DFT results

Calculations on the Tm-Zr compound TmZr<sub>5</sub> (No. 189) with r2SCAN (remark: 4f levels left out) yield a calculated bandgap of 0.00 eV.
Calculations on Cu2HgSiTe2Se2 (C2) with r²SCAN+rVV10 yield an rms atomic displacement of copper per Cartesian direction at 298 K of 0.137 Å, an rms atomic displacement of mercury per Cartesian direction at 298 K of 0.154 Å, an rms atomic displacement of silicon per Cartesian direction at 298 K of 0.099 Å, an rms atomic displacement of tellurium per Cartesian direction at 298 K of 0.108 Å and an rms atomic displacement of selenium per Cartesian direction at 298 K of 0.109 Å.
Calculations on Y<sub>4</sub>Sb<sub>2</sub>TeSe (No. 10) with r²SCAN+rVV10 yield a shortest Y–Sb distance of 2.99 Å, a shortest Y–Se distance of 3.00 Å and a shortest Y–Te distance of 3.07 Å.
With HISS, we obtain for Ta2WO8 (Cm) (+2.25% biaxial strain in the (001) plane) a calculated bandgap of 3.33 eV.